Li4ReWS6 (No. 148) (superlattice, 1/1 stacking) was studied in r²SCAN, where its formation energy equals -0.91 eV/atom. Within PBEsol+D3(BJ), SbAl7As8 (No. 25) (remark: doubtful: it includes the strain energy of another functional's geometry) is found to have a formation energy of -0.20 eV/atom. CsCuO (No. 139) was studied in r²SCAN+rVV10, where its formation energy equals -1.09 eV/atom. TiSTe (R-3m) was studied in rVV10, where its formation energy equals -1.06 eV/atom.